DFT results

| formula | space group | theory | result |
|---|---|---|---|
| CsIn₅S₈ | No. 12 | r2SCAN meta-GGA | EFG V_zz (Cs) -6.87 ×10²¹ V/m²; asymmetry parameter of the electric field gradient at Cs 0.86; absolute value of the nuclear quadrupole coupling constant of cesium 0.570 MHz; highest Cs NQR frequency 0.112 MHz |
| double perovskite Ca₂FeSbO₆ | - | r²SCAN+U | EFG V_zz (Sb) -1.36 ×10²¹ V/m²; asymmetry parameter of the electric field gradient at Sb 0.66; absolute value of the nuclear quadrupole coupling constant of antimony 17.8 MHz; highest Sb NQR frequency 4.98 MHz |
| LuMnInSe₃ | No. 63 | r²SCAN+rVV10 | EFG V_zz (Lu) 9.23 ×10²¹ V/m²; asymmetry parameter of the electric field gradient at Lu 0.20; absolute value of the nuclear quadrupole coupling constant of lutetium 779 MHz; highest Lu NQR frequency 166 MHz; EFG V_zz (Mn) -4.04 ×10²¹ V/m²; asymmetry parameter of the electric field gradient at Mn 0.04 |
| Ca₂Mg₁₂Ga₇ | No. 147 | r2SCAN meta-GGA | EFG V_zz (Ca) -0.75 ×10²¹ V/m²; asymmetry parameter of the electric field gradient at Ca 0.00; absolute value of the nuclear quadrupole coupling constant of calcium 0.743 MHz; highest Ca NQR frequency 0.159 MHz |
| Ag₂Zn₃ | No. 12 | r2SCAN meta-GGA | EFG V_zz (Ag) 0.86 ×10²¹ V/m²; asymmetry parameter of the electric field gradient at Ag 0.58 |
| CuPt-ordered In₂SbAs | - | r²SCAN+rVV10 | EFG V_zz (Sb) 4.85 ×10²¹ V/m²; asymmetry parameter of the electric field gradient at Sb 0.00; absolute value of the nuclear quadrupole coupling constant of antimony 63.7 MHz; highest Sb NQR frequency 19.1 MHz; EFG V_zz (As) -2.95 ×10²¹ V/m²; asymmetry parameter of the electric field gradient at As 0.00 |
| Sc₄Pt₂CuAu | No. 166 | r2SCAN meta-GGA | EFG V_zz (Cu) 0.07 ×10²¹ V/m²; asymmetry parameter of the electric field gradient at Cu 0.00; absolute value of the nuclear quadrupole coupling constant of copper 0.387 MHz; highest Cu NQR frequency 0.193 MHz |
| Hf₂MnGa₆ | No. 12 | r2SCAN meta-GGA | EFG V_zz (Hf) -11.6 ×10²¹ V/m²; asymmetry parameter of the electric field gradient at Hf 0.47; absolute value of the nuclear quadrupole coupling constant of hafnium 949 MHz; highest Hf NQR frequency 199 MHz; EFG V_zz (Mn) 2.43 ×10²¹ V/m²; asymmetry parameter of the electric field gradient at Mn 0.32 |
| KTaB₂O₆ | No. 31 | r2SCAN meta-GGA | EFG V_zz (K) 1.21 ×10²¹ V/m²; asymmetry parameter of the electric field gradient at K 0.26; absolute value of the nuclear quadrupole coupling constant of potassium 1.76 MHz; highest K NQR frequency 0.889 MHz; EFG V_zz (Ta) -15.7 ×10²¹ V/m²; asymmetry parameter of the electric field gradient at Ta 0.29 |
| InTaS₂ | No. 194 | r2SCAN meta-GGA | EFG V_zz (In) 6.09 ×10²¹ V/m²; asymmetry parameter of the electric field gradient at In 0.00; absolute value of the nuclear quadrupole coupling constant of indium 114 MHz; highest In NQR frequency 19.0 MHz; EFG V_zz (Ta) -10.5 ×10²¹ V/m²; asymmetry parameter of the electric field gradient at Ta 0.00 |
| KMgNiAtO₆ | No. 149 | r²SCAN+U | EFG V_zz (At) 7.95 ×10²¹ V/m²; asymmetry parameter of the electric field gradient at At 0.00; EFG V_zz (O) 13.4 ×10²¹ V/m²; asymmetry parameter of the electric field gradient at O 0.30; absolute value of the nuclear quadrupole coupling constant of oxygen 8.31 MHz; highest O NQR frequency 2.45 MHz |
| Cu₂Au₈Zn₃ | No. 65 | r2SCAN meta-GGA | EFG V_zz (Cu) 1.21 ×10²¹ V/m²; asymmetry parameter of the electric field gradient at Cu 0.28; absolute value of the nuclear quadrupole coupling constant of copper 6.46 MHz; highest Cu NQR frequency 3.27 MHz |
| La₈Fe₂Co | No. 2 | r2SCAN meta-GGA | EFG V_zz (Fe) -10.4 ×10²¹ V/m²; asymmetry parameter of the electric field gradient at Fe 0.44; EFG V_zz (Co) 11.1 ×10²¹ V/m²; asymmetry parameter of the electric field gradient at Co 0.24; absolute value of the nuclear quadrupole coupling constant of cobalt 113 MHz; highest Co NQR frequency 24.0 MHz |
| HfZrTiNb | No. 99 | r2SCAN meta-GGA | EFG V_zz (Nb) 5.53 ×10²¹ V/m²; asymmetry parameter of the electric field gradient at Nb 0.00; absolute value of the nuclear quadrupole coupling constant of niobium 42.8 MHz; highest Nb NQR frequency 7.13 MHz |
| Cu₂Au₂Zn | No. 12 | r2SCAN meta-GGA | EFG V_zz (Cu) 0.95 ×10²¹ V/m²; asymmetry parameter of the electric field gradient at Cu 0.97; absolute value of the nuclear quadrupole coupling constant of copper 5.05 MHz; highest Cu NQR frequency 2.89 MHz; EFG V_zz (Zn) 2.80 ×10²¹ V/m²; asymmetry parameter of the electric field gradient at Zn 0.13 |
| Na₃Cu(AsO₄)(CO₃) | No. 11 | r²SCAN+U | EFG V_zz (As) -3.67 ×10²¹ V/m²; asymmetry parameter of the electric field gradient at As 0.10; absolute value of the nuclear quadrupole coupling constant of arsenic 27.6 MHz; highest As NQR frequency 13.8 MHz |